{"compound": "Rb2Ti(IO3)6", "space_group": "R-3", "method": "r2SCAN meta-GGA", "vibrational entropy (50 K) [J/(mol K)]": 86, "vibrational entropy (100 K) [J/(mol K)]": 235, "vibrational entropy (200 K) [J/(mol K)]": 486, "vibrational entropy (298 K) [J/(mol K)]": 680, "vibrational entropy (600 K) [J/(mol K)]": 1088, "vibrational entropy (1000 K) [J/(mol K)]": 1418}
{"compound": "MgFeGe", "space_group": "Pnma", "method": "r2SCAN meta-GGA", "energy above hull [meV/atom]": 104, "cohesive energy [eV/atom]": 3.52, "states at Fermi level [per eV per atom]": 0.29, "unenhanced Sommerfeld coefficient [mJ/(mol K²)]": 2.10, "density [g/cm³]": 5.20}
{"compound": "LaAg3", "space_group": "Pmmn", "method": "r2SCAN meta-GGA", "energy above hull [meV/atom]": 58, "cohesive energy [eV/atom]": 3.34, "states at Fermi level [per eV per atom]": 0.45, "unenhanced Sommerfeld coefficient [mJ/(mol K²)]": 4.24, "density [g/cm³]": 8.41}
{"compound": "CoNi3S4", "space_group": "P-43m", "method": "PBEsol+DMFT", "electronic heat capacity coefficient γ [mJ/(mol K²)]": 21.296}
{"compound": "vanadium tetraphosphide (VP4)", "space_group": "C2/c", "method": "r2SCAN meta-GGA", "volume at 300 K [Å³/atom]": 16.74, "density at 300 K [g/cm³]": 3.47, "static bulk modulus [GPa]": 78, "bulk modulus at 0 K [GPa]": 76, "bulk modulus at 300 K [GPa]": 76, "heat capacity at constant pressure at 300 K [J/(mol K)]": 104.0}
{"compound": "La2CoCu3", "space_group": "Pmm2", "method": "r2SCAN meta-GGA", "energy above hull [meV/atom]": 76, "cohesive energy [eV/atom]": 4.13, "states at Fermi level [per eV per atom]": 0.64, "unenhanced Sommerfeld coefficient [mJ/(mol K²)]": 9.00, "density [g/cm³]": 7.13}
{"compound": "ScAgInSn", "space_group": "Pmmm", "method": "r2SCAN meta-GGA", "energy above hull [meV/atom]": 17, "cohesive energy [eV/atom]": 3.51, "states at Fermi level [per eV per atom]": 0.32, "unenhanced Sommerfeld coefficient [mJ/(mol K²)]": 3.04, "density [g/cm³]": 7.57, "formation energy with spin-orbit coupling [eV/atom]": -0.375}
{"compound": "orthorhombic BaF2", "space_group": "Pnma", "lab value": "BaF2 (Fm-3m): heat capacity 71.1 J/(mol K) (300.7 K)", "method": "r2SCAN meta-GGA", "isochoric heat capacity (50 K) [J/(mol K)]": 20.4, "isochoric heat capacity (100 K) [J/(mol K)]": 45.0, "isochoric heat capacity (200 K) [J/(mol K)]": 64.2, "isochoric heat capacity (298 K) [J/(mol K)]": 69.6, "isochoric heat capacity (600 K) [J/(mol K)]": 73.5, "isochoric heat capacity (1000 K) [J/(mol K)]": 74.4}
{"compound": "NbGaSb", "space_group": "P4/nmm", "method": "r2SCAN meta-GGA", "energy above hull [meV/atom]": 40, "cohesive energy [eV/atom]": 4.25, "states at Fermi level [per eV per atom]": 0.44, "unenhanced Sommerfeld coefficient [mJ/(mol K²)]": 3.09, "density [g/cm³]": 8.16, "formation energy with spin-orbit coupling [eV/atom]": -0.308}
{"compound": "CoRuP4", "space_group": "P2/m", "method": "r2SCAN meta-GGA", "energy above hull [meV/atom]": 34, "cohesive energy [eV/atom]": 4.66, "states at Fermi level [per eV per atom]": 0.16, "unenhanced Sommerfeld coefficient [mJ/(mol K²)]": 2.34, "density [g/cm³]": 5.71}
{"compound": "nickel pyrovanadate (Ni2V2O7)", "space_group": "C2/m", "method": "r2SCAN+U", "isochoric heat capacity (50 K) [J/(mol K)]": 31, "isochoric heat capacity (100 K) [J/(mol K)]": 89, "isochoric heat capacity (200 K) [J/(mol K)]": 165, "isochoric heat capacity (298 K) [J/(mol K)]": 205, "isochoric heat capacity (600 K) [J/(mol K)]": 251, "isochoric heat capacity (1000 K) [J/(mol K)]": 265}
{"compound": "vanadium aluminum carbide MAX phase (V2AlC)", "space_group": "P6_3/mmc", "system": "biaxially strained by -1% in the (10-10) plane", "lab value": "unstrained V2AlC (MAX phase, P63/mmc): Sommerfeld coefficient 9.08 mJ/(mol K²) (low-temperature heat capacity)", "method": "PBEsol+DMFT", "electronic heat capacity coefficient γ [mJ/(mol K²)]": 6.936}
{"compound": "BaAg", "space_group": "Cmcm", "lab value": "BaAg (FeB type, Pnma): density 5.68 g/cm³ (X-ray diffraction)", "method": "r2SCAN meta-GGA", "energy above hull [meV/atom]": 5, "cohesive energy [eV/atom]": 2.71, "states at Fermi level [per eV per atom]": 0.75, "unenhanced Sommerfeld coefficient [mJ/(mol K²)]": 3.54, "density [g/cm³]": 5.59}
{"compound": "Au2PdAl", "space_group": "Fmmm", "method": "r2SCAN meta-GGA", "energy above hull [meV/atom]": 36, "cohesive energy [eV/atom]": 4.06, "states at Fermi level [per eV per atom]": 0.29, "unenhanced Sommerfeld coefficient [mJ/(mol K²)]": 2.76, "density [g/cm³]": 13.66, "formation energy with spin-orbit coupling [eV/atom]": -0.442}
{"compound": "Ba2SrO3", "space_group": "P-3m1", "method": "PET-OMAD-S (machine-learned potential)", "entropy at 298.15 K [J/(mol K)]": 207.84}
{"compound": "Cu2NiSe2", "space_group": "Ibam", "method": "r2SCAN meta-GGA", "energy above hull [meV/atom]": 86, "cohesive energy [eV/atom]": 3.65, "states at Fermi level [per eV per atom]": 0.69, "unenhanced Sommerfeld coefficient [mJ/(mol K²)]": 8.15, "density [g/cm³]": 7.44}